First-principles data

Zn$_{3}$Sr$_{5}$ (P4/mmm) was studied in DFT (r2SCAN), where its convex hull distance ΔE$_{hull}$ equals 12 meV/atom, its E$_{coh}$ per atom equals 1.81 eV atom⁻¹ and its mass density equals 3.72 g/cc.